Computed values

| formula | space group | functional | result |
|---|---|---|---|
| Ba$_5$SrIn$_6$ intermetallic | Immm | r2SCAN | unit cell volume 913.9 Å³; number of atoms in the cell 24 |
| Sc$_2$RuPd intermetallic | Fm-3m | r2SCAN | unit cell volume (16 atoms) 270.3 Å³ |